Computed values

ZnTe, Cl migration by the vacancy mechanism, zinc-blende, on Te's site, paired with a vacancy of Te, charge +1 | RPA+ on r²SCAN's orbitals (remark: this method missed its lab check) | migration energy for three-dimensional diffusion 2.09 eV
wurtzite AlN, substitutional beryllium on the aluminum site | r²SCAN with HSE06 band edges (remark: further charges may be stable) | (0/-) thermodynamic transition level above the valence band edge 1.28 eV | (0/-) thermodynamic transition level below the conduction band edge 4.32 eV
PtCoNbSi2 (space group I-4m2) | PET-OMat-S (machine-learned potential) | lowest ω_opt(Γ) (< 0 if imaginary) 93.58 cm-1
La5GaTe4 (space group I4/m) | r²SCAN+rVV10 | density of states at the Fermi energy 0.44 per eV per atom
Zn4PtRh2 (space group I4/mmm) | r²SCAN | PDOS(EF) of rhodium 4d orbitals per eV per atom of Rh 0.23 | PDOS(EF) of platinum 5d orbitals per eV per atom of Pt 0.10 | PDOS(EF) of zinc 3d orbitals per eV per atom of Zn 0.008
Rb2CuTaSe4 (space group Fddd), interstitial H, in the growth that favours it most | r²SCAN+rVV10 with HSE06 band edges | defect formation energy of the +1 charge state for EF at the valence band edge 0.78 eV | defect formation energy of the 0 charge state for EF at the valence band edge 2.07 eV | defect formation energy of the -1 charge state for EF at the valence band edge 3.58 eV
MgCs2I3Br (space group Immm) | r²SCAN+rVV10 | theoretical direct band gap 3.73 eV | theoretical energy gap including spin-orbit interaction 3.41 eV
Al3Sc(111) on LaOCl(001) (matlockite structure) | r²SCAN+rVV10 with HSE06 band edges | n-type Schottky barrier 1.62 eV